First-principles data

formula	symmetry	system	functional	result
Bi2CuF12	P-1, No. 2	-	r2SCAN+rVV10 shifted to the HSE06 gap	threshold energy for direct absorption of 1 per micrometer 2.87 eV; theoretical absorption edge offset above Eg 0.04 eV; threshold energy for direct absorption of 10 per micrometer 2.91 eV; direct optical absorption coefficient α at λ = 589 nm 0.00 per μm; theoretical maximum power conversion efficiency of a 0.5 μm thick solar cell from direct absorption 6.1 %
Ti2Ta3B6	Cmmm	-	r²SCAN	formation energy -0.90 eV per atom
double perovskite O6SbSr2Y	-	at 300 kelvin	r²SCAN	phonon frequency below which 50% of the heat is carried 58 1/cm; phonon frequency below which 90% of the heat is carried 182 1/cm
MoPtV2	P4/mmm, No. 123	-	r²SCAN	Fermi-level DOS including spin-orbit effects 0.90 per eV per atom